Compound & Space group & Method & Remark & Result \\
\hline
FeSe & Fm-3m & rev-vdW-DF2 & not the ground state & unit cell volume 131.9 Å³; number of formula units Z 4 \\
Th2N2Te & P42/nmc & DFT (r2SCAN) & - & unit cell volume (Z = 2) 257.9 Å³ \\
La₂In₂Ge & #63 & MACE-MPA-0 (machine-learned potential) & - & unit cell volume (Z = 4) 579.8 Å³ \\
SbAlCl₆ & #12 & r²SCAN+D3(BJ) & - & unit cell volume (Z = 4) 937.5 Å³; volume per atom 29.30 Å³ \\
Ga₃Al₂P₅ & #8 & DFT (LDA) & - & unit cell volume (20 atoms) 395.4 Å³ \\
ZnCd₃Hg₄Te₈ & #8 & DFT (PBEsol) & - & unit cell volume 1079 Å³; number of formula units Z 2 \\
MgRh₃In₂ & #164 & r²SCAN+SOC & - & unit cell volume 95.21 Å³; number of atoms in the cell 6; volume per atom 15.87 Å³ \\
Ge₄H₆Cl₁₀Si₄ & #2 & rVV10 & - & unit cell volume (24 atoms) 539.0 Å³ \\
LiLu₂Pt & #225 & DFT (r2SCAN) & - & unit cell volume (16 atoms) 321.6 Å³ \\
Ga₄Ge₄TeS₃ & #6 & rev-vdW-DF2 & - & unit cell volume (12 atoms) 291.0 Å³ \\
Sr₂ZrSnO₆ & #12 & SOGGA11 & - & unit cell volume (20 atoms) 280.8 Å³ \\
marcasite iron disulfide & - & PET-OMat-S (machine-learned potential) & - & unit cell volume 81.39 Å³; number of formula units Z 2 \\